First-principles data

We ran r2SCAN on orthorhombic thulium osmium boride (TmOsB$_2$) [Pnma] and found that its stiffness coefficient c$_{44}$ is 182 GPa, its stiffness coefficient c$_{55}$ is 161 GPa and its stiffness coefficient c$_{66}$ is 106 GPa.